Simulation summary

U2RuGa8 in P4/mmm, +2.4% uniaxial strain along [001], other dimensions held
functional: DFT-LDA
remark: not the ground state; doubtful
net magnetization: 0.27 μ_B/atom

GdKTe₂ in #166
functional: r2SCAN+SOC
net magnetization: 1.74 μ_B/atom

NiAg₂F₅ in #55
functional: r2SCAN+U
net magnetization: 0.38 μ_B/atom

CoFeV₆ in #139
functional: r2SCAN meta-GGA
net magnetization: 0.00 μ_B/atom

orthorhombic perovskite TcSrO₃ in #62
functional: HSE06 hybrid DFT
net magnetization: 0.00 μ_B/atom

SnNi₂BiO₆ in #146
functional: r2SCAN meta-GGA
net magnetization: 0.00 μ_B/atom

NiAs-type CoSe in P63/mmc
functional: r2SCAN meta-GGA
net magnetization: 0.70 μ_B/atom

Ca₂Ge₃O₈ in #12
functional: r2SCAN meta-GGA
net magnetization: 0.00 μ_B/atom

MgFeCu2N in P4/mmm
functional: DFT (PBEsol)
net magnetization: 0.00 μ_B/atom

InW₄Ta₁₂Se₇ in #99
functional: r2SCAN+rVV10
net magnetization: 0.00 μ_B/atom

Pt₃Ni₄W in #12
functional: r2SCAN meta-GGA
net magnetization: 0.00 μ_B/atom

carborundum in #173
functional: HSE06 hybrid DFT
net magnetization: 0.00 μ_B/atom

CsCdTiCl6 in C2
functional: r2SCAN+U+rVV10
net magnetization: 0.00 μ_B/atom

GdInO2 in P3m1
functional: r2SCAN meta-GGA
remark: the magnetic order is undecided
net magnetization: 0.00 μ_B/atom

AgCuF4 in P21/c
functional: r2SCAN+U
net magnetization: 0.00 μ_B/atom

Magnéli phase W₁₀O₂₉
functional: r2SCAN+U
net magnetization: 0.01 μ_B/atom

Fe₂MgCu₃O₈ in #166
functional: r2SCAN meta-GGA
net magnetization: 0.36 μ_B/atom

sursassite Mn₂Al₃Si₃O₁₄H₃
functional: DFT (PBEsol)
remark: in its own antiferromagnetic order
net magnetization: 0.00 μ_B/atom

Ca12HfTi11(BO3)24 in P-1
functional: r2SCAN meta-GGA
net magnetization: 0.00 μ_B/atom

salesite copper(II) hydroxide iodate
functional: r2SCAN+rVV10
net magnetization: 0.00 μ_B/atom

Sc4CoCu2Zn in R-3m
functional: r2SCAN meta-GGA
net magnetization: 0.05 μ_B/atom

AlRuO₄ in #14
functional: DFT (PBEsol)
net magnetization: 0.11 μ_B/atom

NaBaBr3 in Pnma
functional: r2SCAN meta-GGA
net magnetization: 0.00 μ_B/atom

Ti3AgN in Pm-3m
functional: r2SCAN meta-GGA
net magnetization: 0.00 μ_B/atom

calcium titanosilicate in #15
functional: r2SCAN meta-GGA
net magnetization: 0.00 μ_B/atom

bismuth vanadium tetraoxide in #215
functional: r2SCAN meta-GGA
net magnetization: 0.00 μ_B/atom

PuAuRbTe₃ in #63
functional: r2SCAN+rVV10
net magnetization: 0.00 μ_B/atom

LiInSe in R-3m
functional: r2SCAN+rVV10
net magnetization: 0.00 μ_B/atom

N2S3Cl in C2/m
functional: r2SCAN+rVV10
net magnetization: 0.00 μ_B/atom

Mg2V3O8 in P63mc
functional: r2SCAN+U
remark: the magnetic order is undecided
net magnetization: 0.23 μ_B/atom

Fe₃PS₆ in #8
functional: r2SCAN+rVV10
net magnetization: 0.50 μ_B/atom

MgV3O9 in C2/c
functional: r2SCAN meta-GGA
net magnetization: 0.08 μ_B/atom